Computed values

An O(i) center in monoclinic hafnium molybdate (space group C2/c) was studied in r²SCAN with HSE06 band edges, where its transition level (2+/0) above Ev equals 1.79 eV, its transition level (2+/0) below Ec equals 2.59 eV, its transition level (0/2-) above Ev equals 3.24 eV and its transition level (0/2-) below Ec equals 1.14 eV.

Within r²SCAN with HSE06 band edges, a Ti(Al) center in zinc-blende aluminum arsenide is found to have a donor level (1+/0) above Ev of 1.01 eV, a donor level (1+/0) below Ec of 1.08 eV, an acceptor level (0/1-) above Ev of 1.81 eV and an acceptor level (0/1-) below Ec of 0.28 eV.

Ta on Hf's site next to Y on Zr's site in HfZrO4 (space group Pc) (an ordered alloy) was studied in r²SCAN (remark: some electrons of Ta_Hf–Y_Zr(-4) may be the host's own; some electrons of Ta_Hf–Y_Zr(-5) may be the host's own; Ta_Hf–Y_Zr(-5) may not be converged), where its transition level (4-/5-) above Ev equals 4.71 eV.

Within HSE06, a nearest-neighbor Vac(Zn)–Vac(Zn) pair in zinc telluride (space group F-43m) (remark: v_Zn–v_Zn can rearrange into a lower defect) is found to have a triple acceptor level (2-/3-) above Ev of 1.14 eV, a triple acceptor level (2-/3-) below Ec of 1.10 eV, a transition level (3-/4-) above Ev of 1.73 eV and a transition level (3-/4-) below Ec of 0.51 eV.

Within HSE06, N on Se's site in HgInAsSe (space group R3m) is found to have an acceptor level (0/1-) above Ev of 0.02 eV and an acceptor level (0/1-) below Ec of 0.18 eV.

A N(i) center in c-zirconium(IV) nitride (space group I-43d) was studied in DD-RSH-CAM, where its transition level (1+/1-) above Ev equals 0.58 eV and its transition level (1+/1-) below Ec equals 0.86 eV.

Within r²SCAN with HSE06 band edges, a Vac(O) center in γ-yttrium pyrosilicate (site 2a at 0 0 0) (remark: further charges may be stable) is found to have a transition level (2+/0) above Ev of 3.80 eV and a transition level (2+/0) below Ec of 2.92 eV.

A H(i) center in chalcopyrite MgSnSb2 was studied in r²SCAN+rVV10 with HSE06 band edges (remark: further charges may be stable), where its transition level (1+/1-) above Ev equals 0.64 eV and its transition level (1+/1-) below Ec equals 0.39 eV.

A nearest-neighbor Y(Zr)–Si(Zr) pair in baddeleyite (zirconium dioxide) was studied in HSE06 (remark: some electrons of Si_Zr–Y_Zr(-3) may be the host's own), where its transition level (1-/3-) above Ev equals 5.07 eV and its transition level (1-/3-) below Ec equals 0.13 eV.

Within HSE06, a Mg(Y) center in LaYZn2As2O2 (space group P4mm) is found to have an acceptor level (0/1-) above Ev of 0.01 eV and an acceptor level (0/1-) below Ec of 1.56 eV.

Within HSE06, a P(Si) center in moganite (silicon dioxide) (space group C2/c) (site 8f at 0.17 0.25 0.15) is found to have a transition level (1+/1-) above Ev of 6.10 eV and a transition level (1+/1-) below Ec of 1.67 eV.

A nearest-neighbor Mg(B)–B(N) pair in hexagonal boron nitride was studied in r²SCAN (remark: B_N–Mg_B(+3) may not be converged), where its triple donor level (3+/2+) above Ev equals 0.81 eV.

Within r²SCAN with HSE06 band edges, interstitial O in zircon-type ScPO4 (space group I41/amd) (remark: further charges may be stable) is found to have a double donor level (2+/1+) above Ev of 0.18 eV, a double donor level (2+/1+) below Ec of 6.52 eV, a donor level (1+/0) above Ev of 1.14 eV, a donor level (1+/0) below Ec of 5.56 eV, a transition level (0/2-) above Ev of 3.48 eV and a transition level (0/2-) below Ec of 3.21 eV.

A F(S) center in NdPS (space group Pnma) (site 4c at 0.01 0.25 0.32) was studied in r²SCAN with HSE06 band edges (remark: 4f levels left out), where its donor level (1+/0) above Ev equals 0.75 eV and its donor level (1+/0) below Ec equals 0.02 eV.

An Al(Zn) center in BeZnGe2As4 (space group I-42m) was studied in r²SCAN with HSE06 band edges, where its donor level (1+/0) above Ev equals 0.45 eV and its donor level (1+/0) below Ec equals 0.01 eV.

Within r²SCAN with HSE06 band edges, an Ir(Ga) center in BiGaIr2S6 (space group P21/m) (remark: further charges may be stable) is found to have a transition level (3-/4-) above Ev of 1.48 eV and a transition level (3-/4-) below Ec of 0.17 eV.

A F(Se) center in cinnabar-type mercuric selenide was studied in HSE06, where its transition level (1+/1-) above Ev equals 1.16 eV and its transition level (1+/1-) below Ec equals 0.26 eV.

Within r²SCAN with HSE06 band edges, a Vac(Y) center in yttrium scandate (space group Pnma) is found to have a transition level (1+/1-) above Ev of 1.25 eV, a transition level (1+/1-) below Ec of 5.08 eV, a double acceptor level (1-/2-) above Ev of 1.39 eV, a double acceptor level (1-/2-) below Ec of 4.94 eV, a triple acceptor level (2-/3-) above Ev of 1.59 eV and a triple acceptor level (2-/3-) below Ec of 4.74 eV.

C vacancy in TmAl3C3 (space group P63/mmc) (site 4f at 1/3 2/3 0.09) was studied in r²SCAN with HSE06 band edges (remark: further charges may be stable; 4f levels left out), where its double donor level (2+/1+) above Ev equals 0.69 eV, its double donor level (2+/1+) below Ec equals 0.01 eV, its donor level (1+/0) above Ev equals 0.69 eV and its donor level (1+/0) below Ec equals 0.00 eV.

A nearest-neighbor P(N)–C(Ga) pair in wurtzite gallium(III) nitride was studied in r²SCAN (remark: C_Ga–P_N(+5) may not be converged; C_Ga–P_N(+1) can rearrange into a lower defect; C_Ga–P_N can rearrange into a lower defect), where its transition level (5+/1+) above Ev equals -0.21 eV.

Within r²SCAN with HSE06 band edges, P on Si's site in kyanite (Al2SiO5) (space group P-1) (site 2i at 0.21 0.7 0.07) is found to have a transition level (1+/1-) above Ev of 6.21 eV, a transition level (1+/1-) below Ec of 1.49 eV, a transition level (1-/3-) above Ev of 7.23 eV and a transition level (1-/3-) below Ec of 0.47 eV.

A Pm(Cd) center in AgCuCdSiTe4 (space group I-4) was studied in HSE06 (remark: 4f levels left out), where its donor level (1+/0) above Ev equals 1.15 eV and its donor level (1+/0) below Ec equals 0.01 eV.

A Vac(C) center in C18H12Lu2O14 (space group P-1) (site 2i at 0.13 0.45 0.08) was studied in DD-RSH-CAM (remark: further charges may be stable), where its donor level (1+/0) above Ev equals 1.04 eV, its donor level (1+/0) below Ec equals 4.85 eV, its acceptor level (0/1-) above Ev equals 5.48 eV and its acceptor level (0/1-) below Ec equals 0.41 eV.

A H(i) center in potassium tellurite (space group P-3) was studied in HSE06 (remark: further charges may be stable), where its transition level (1+/1-) above Ev equals 3.39 eV and its transition level (1+/1-) below Ec equals 1.37 eV.